Simulation summary

1. Ti3Ni2Ir2 in #12: r2SCAN mean Bader charge (Ti) 1.43 e, mean Bader charge (Ni) -0.63 e, mean Bader charge (Ir) -1.52 e
2. Ge(SeO3)2 in #205: r2SCAN+SOC valence spin splitting 0.00 meV, valence spin splitting coefficient α 0.00 eV Å, conduction spin splitting 0.00 meV, conduction spin splitting coefficient α 0.00 eV Å
3. Ba2Sr2MnFeTa2O12 in #115: HSE06 mean altermagnetic splitting in HSE06 0.244 eV
4. (101)-oriented Pt3Ge surface in #140, top layer Pt, then PtGe: r2SCAN surface energy 1.33 J/m²
5. (0001)-oriented CdC2S2O6F6 surface in #148: HSE06, as a correction to r2SCAN+rVV10 surface ionisation energy by HSE06 8.89 eV, surface electron affinity by HSE06 at the most stable face 1.72 eV
6. ScIn2AlN4 in #166, at 4 GPa: PET-OMAD-S (machine-learned potential) lowest optical phonon at the zone centre (negative if imaginary) 101.1 cm⁻¹, mean lattice thermal conductivity at 300 K 9.053 W/(m K), lattice thermal conductivity across the c axis at 300 K 9.841 W/(m K), lattice thermal conductivity along the c axis at 300 K 7.475 W/(m K), mean lattice thermal conductivity at 300 K with a single isotope of each element 9.060 W/(m K)
7. Ba2InAlSe5 in #36: r2SCAN+rVV10 vibrational free energy (50 K) 24 meV/atom, vibrational free energy (100 K) 18 meV/atom, vibrational free energy (298 K) -45 meV/atom, vibrational free energy (600 K) -201 meV/atom, vibrational free energy (1000 K) -468 meV/atom
8. HgAsP, (11-20) film, about 9 Å thick (on the ordered crystal's own axes), with N for the outermost P: HSE06 electron affinity 4.34 eV